Computed values

CsLaCoCl6 in C2, #5
functional: HSE
calculated band gap: 4.63 eV

dichromium carbide (Cr2C) in P-3m1, #164
functional: r²SCAN
net magnetic moment: 0.00 μB/atom

calcium carbide (CaC2) in I4/mmm, #139, neutral Vac_{C}, carbon-rich environment
functional: r²SCAN
unrelaxed formation energy: 3.26 eV

KLi4Ag3Cl12 in Im-3, #204
functional: r²SCAN
net magnetic moment: 0.10 μB/atom

Ga2BiSb in I-42d, #122
functional: r2SCAN+rVV10
shear modulus: 30 GPa
Young's modulus: 75 GPa

ordered Sr0.5Ca0.5MgIn in P-3m1, #164
functional: r²SCAN
field gradient Vzz (In): 14.3 ×10²¹ V/m²
field gradient's asymmetry (In): 0.00
quadrupole coupling size (In): 266 MHz
highest NQR line (In): 44.4 MHz

SrMnCl5 in C2/c
functional: r2SCAN+U+rVV10 shifted to the HSE06 gap
refractive index at 589 nm (at 55° from c): 1.81
refractive index at 589 nm (along b): 2.01
refractive index at 589 nm (at 35° from a): 2.15

Sc2Ni3Ge4 in Cmce, #64
functional: r²SCAN
mean Bader basin volume (Sc): 11.0 Å³
mean Bader basin volume (Ni): 13.3 Å³
mean Bader basin volume (Ge): 17.5 Å³

Cs2LiMnO4 in Cmc2_1, #36
functional: mBEEF
largest spin moment on one atom: 1.655 μB

A-type yttria in P-3m1, #164, ε = -3% along [11-20], all other strain components zero
functional: GLLB-SC
mean electron effective mass: 0.89 m_e

fcc Al(111) deposited on rhombohedral RbSmO2(0001)
functional: r2SCAN+rVV10 with HSE06 band edges
remark: this method failed a lab check: a barrier's change between two metals on one substrate; 4f levels left out
electron barrier: 4.19 eV
hole barrier: 0.693 eV

Sc3Zn8Al in R3m
functional: r²SCAN
resistivity times mean free path along worst axis: 27.0 ×10⁻¹⁶ Ω m²
spin polarisation of current: -2 %